Computed values

* magnesium mercury zinc selenide (MgHgZn2Se4) (I-42m, No. 121), point defect N(Se): r2SCAN+rVV10 with HSE06 band edges (remark: further charges may be stable) number of unpaired electrons in the 0 charge state 1, number of unpaired electrons in the -1 charge state 0.00
* ZnBr2 (I41/acd), Zn vacancy: r2SCAN+rVV10 with HSE06 band edges number of unpaired electrons in the +1 charge state 1, number of unpaired electrons in the 0 charge state 0.00, number of unpaired electrons in the -1 charge state 1, number of unpaired electrons in the -2 charge state 0.00
* Ga2SiSe (I-42d, No. 122), point defect Si(i): r2SCAN with HSE06 band edges number of unpaired electrons in the +2 charge state 0.00, number of unpaired electrons in the +1 charge state 1, number of unpaired electrons in the 0 charge state 0.00, number of unpaired electrons in the -1 charge state 1, number of unpaired electrons in the -2 charge state 0.00
* magnesium beryllium tin arsenide (MgBeSn2As4) (I-4, No. 82), vanadium atom occupying a tin lattice site, site 2d at 0 0.5 0.75: r2SCAN+rVV10 with HSE06 band edges number of unpaired electrons in the +1 charge state 0.00, number of unpaired electrons in the 0 charge state 1, number of unpaired electrons in the -1 charge state 2
* calcium magnesium telluride (Ca5MgTe6) (C2/m, No. 12), point defect Al(Mg): r2SCAN+rVV10 with HSE06 band edges number of unpaired electrons in the +1 charge state 0.00, number of unpaired electrons in the 0 charge state 1, number of unpaired electrons in the -1 charge state 0.00
* zinc beryllium telluride (Zn3BeTe4) (P-43m, No. 215), point defect Cr(Zn): r2SCAN+rVV10 with HSE06 band edges number of unpaired electrons in the +1 charge state 3, number of unpaired electrons in the 0 charge state 4, number of unpaired electrons in the -1 charge state 5
* CaB5O8(OH)·H2O (P2_1/c, No. 14), point defect Li(Ca): r2SCAN+rVV10 with HSE06 band edges (remark: further charges may be stable) number of unpaired electrons in the 0 charge state 1, number of unpaired electrons in the -1 charge state 0.00
* Sr2MgTeO6 (C2/m), Te vacancy: r2SCAN with HSE06 band edges number of unpaired electrons in the +4 charge state 0.00, number of unpaired electrons in the +3 charge state 1, number of unpaired electrons in the +2 charge state 0.00, number of unpaired electrons in the 0 charge state 0.00, number of unpaired electrons in the -1 charge state 1, number of unpaired electrons in the -2 charge state 0.00
* Ag2MgGeO4 (I-4), Mg vacancy: r2SCAN with HSE06 band edges number of unpaired electrons in the -1 charge state 1, number of unpaired electrons in the -2 charge state 0.00
* silver bismuth cadmium oxide (Ag3BiCd2O6) (C2/m, No. 12), point defect Fe(Bi): r2SCAN with HSE06 band edges number of unpaired electrons in the 0 charge state 3
* barium tungsten oxide (Ba3W2O9) (R-3c, No. 167), point defect La(Ba): r2SCAN with HSE06 band edges number of unpaired electrons in the +1 charge state 0.00, number of unpaired electrons in the 0 charge state 1, number of unpaired electrons in the -1 charge state 0.00
* Ba3SrZn2W2O12 (R3m, No. 160), point defect V(W), site 3a at 0 0 0.87: r2SCAN with HSE06 band edges number of unpaired electrons in the -6 charge state 0.00